Simulation summary

Mn<sub>8</sub>Co<sub>3</sub>Pt<sub>5</sub> [Pm-3m]; r²SCAN; V/N 14 Å³/atom
YGaN<sub>2</sub> [P3m1]; GGA-PBEsol; crystallographic density D<sub>x</sub> 5.304 g/cm³; mean nearest-neighbour distance 2.019 angstrom; unit-cell parameter a 3.518 angstrom; unit-cell edge length c 5.452 angstrom; mean Ga-site bond distance (CN = 4) 2.049 angstrom